Calculated properties

Q: What does a learned potential give for a-La24.5Si15.6O43.7N16.2?
A: The volumetric mass density is 5.206 g/cc, the number density n is 65.809 atoms/nm³ and the average cation coordination number is 5.838.

Q: What does r2SCAN+U+rVV10 give for Nb2 O7 V1 (P4/mmm, no. 123)?
A: The ρ_calc is 4.61 g/cc and the signed distance to the hull of all other phases (positive above) is 196 meV atom⁻¹.

Q: What does r²SCAN give for amorphous Fe71B29 (remark: a learned potential made the glass)?
A: The volumetric mass density is 7.178 g/cc, the mean coordination number ⟨r⟩ is 12.055, the bond length averaged over all bonds is 2.414 angstrom and the formation energy per atom is -0.023 eV per atom.

Task: estimate the r²SCAN result for Co3 Cu2 In2 Ni1 (Fmmm, no. 69).
Answer: ρ_calc 9.136 g/cc, ⟨d_NN⟩ 2.638 angstrom, unit-cell parameter a 7.220 angstrom, b 7.695 angstrom, length of lattice vector c 7.750 angstrom and mean bond length at the Ni site for 12-fold coordination 2.672 angstrom

Q: What does PBEsol give for Ge2 Mn1 (I4/mcm, no. 140)?
A: The ρ_calc is 7.862 g/cc, the ⟨d_NN⟩ is 2.509 angstrom, the unit-cell parameter a is 5.854 angstrom, the length of lattice vector c is 4.936 angstrom and the average nearest-neighbor distance at the 15-coordinate Ge site is 2.889 angstrom.

Task: estimate the r2SCAN+rVV10 result for Al2GeSiTe6 (R3).
Answer: ρ_calc 5.23 g/cc, signed distance to the hull of all other phases (positive above) -3 meV atom⁻¹ and cohesive energy (E_coh) 3.45 eV per atom

Task: estimate the r²SCAN result for Bi1 Co1 Zr1 (F-43m, no. 216).
Answer: ρ_calc 10.10 g/cc, signed distance to the hull of all other phases (positive above) -89 meV atom⁻¹ and cohesive energy (E_coh) 4.63 eV per atom

Task: estimate the r2SCAN+rVV10 result for amorphous Si66Y27Mg7 oxynitride with 30% N (remark: a learned potential made the glass).
Answer: volumetric mass density 3.487 g/cc, elastic modulus 121.544 GPa, average cation coordination number 4.715, bond length averaged over all bonds 1.955 angstrom and formation energy per atom -2.619 eV per atom

Task: estimate the r²SCAN result for InO (I4/mmm).
Answer: ρ_calc 5.96 g/cc and cohesive energy (E_coh) 4.17 eV per atom

Q: What does r²SCAN give for C5 Ta1 V4 (I4/m, no. 87)?
A: The ρ_calc is 7.829 g/cc, the ⟨d_NN⟩ is 2.049 angstrom, the unit-cell parameter a is 6.677 angstrom, the length of lattice vector c is 4.232 angstrom and the average nearest-neighbor distance at the 6-coordinate V site is 2.106 angstrom.

Task: estimate the r²SCAN result for wurtzite-derived Mg2SbN3 (Cmc2_1, no. 36).
Answer: ρ_calc 4.35 g/cc, signed distance to the hull of all other phases (positive above) -14 meV atom⁻¹ and cohesive energy (E_coh) 3.92 eV per atom

Task: estimate the r2SCAN+rVV10 result for RbAuTe (P63/mmc).
Answer: ρ_calc 6.92 g/cc, signed distance to the hull of all other phases (positive above) -48 meV atom⁻¹, cohesive energy (E_coh) 3.12 eV per atom and N(E_F) 0.02 per eV per atom

Q: What does r2SCAN+rVV10 give for amorphous Al58Sr42 oxynitride with 42% N (remark: a learned potential made the glass)?
A: The volumetric mass density is 3.786 g/cc, the elastic modulus is 99.494 GPa, the average cation coordination number is 4.875, the bond length averaged over all bonds is 2.249 angstrom and the formation energy per atom is -2.328 eV per atom.

Q: What does r²SCAN give for KLi2Ca4Fe8As8P4 (C2/m)?
A: The ρ_calc is 4.55 g/cc, the signed distance to the hull of all other phases (positive above) is 46 meV atom⁻¹, the cohesive energy (E_coh) is 3.84 eV per atom and the N(E_F) is 0.28 per eV per atom.

Task: estimate the r²SCAN result for Bi2 Hf1 Pd5 (I4/mmm, no. 139).
Answer: ρ_calc 11.22 g/cc, signed distance to the hull of all other phases (positive above) 26 meV atom⁻¹ and N(E_F) 0.30 per eV per atom

Q: What does HSE06 give for As1 P3 Si1 Sn1 Zn2 (P1, no. 1)?
A: The ρ_calc is 4.298 g/cc, the ⟨d_NN⟩ is 2.338 angstrom, the unit-cell parameter a is 5.580 angstrom, the b is 5.595 angstrom, the length of lattice vector c is 6.770 angstrom and the mean bond length at the As site for 4-fold coordination is 2.470 angstrom.